DFT results

Q: What does DFT (r2SCAN) give for Ca₂PN₃ (Cmce)?
A: The electron DOS mass mde is 0.68 m_e, the effective density of states in the conduction band at 300 K is 1.4e+19 cm^-3, the gap to the next-higher conduction band is 0.07 eV, the effective mass of a hole (m*h) is 0.89 m_e, the mdh* is 2.6 m_e and the 300 K effective density of valence-band states NV is 1e+20 cm^-3.